First-principles data

[linear response in PBEsol] ordered Hf₀.₅Zr₀.₅N (R3̄m, #166): electron-phonon coupling λ = 0.67
[r2SCAN+rVV10] Cs₂MgRuC₆N₆ (Fm3̄m, #225): density = 3.06 g/cm³, energy above competing phases = -49 meV/atom, cohesive energy = 5.77 eV/atom
[PBEsol] Sn₂PdLi₂ (P3̄m1, #164): volume = 19.1 Å³ per atom
[r2SCAN+D3(BJ)-ATM] Ruddlesden-Popper Zr₂Ba₃S₇ (I4/mmm, #139), biaxially strained by -0.8% in the (001) plane: electron effective mass = 0.27 electron masses
[AM05] Li₃Si (Pm3̄m, #221): calculated band gap = 0.00 eV
[rev-vdW-DF2] ZrMg₂Br₆ (P3m1, #156), species: ZrBr4, start: crystal: mass that the first step gives off as ZrBr4 = 29.9 %
[PBEsol+SOC] SnAg₂Au (P3̄m1, #164): density of states within about 0.2 eV of the Fermi level = 0.304 states/eV per atom, mean Fermi velocity = 10.97 10⁵ m/s
[r2SCAN+rVV10] ε-FeSi (P213), no spin: volume = 10.6 Å³ per atom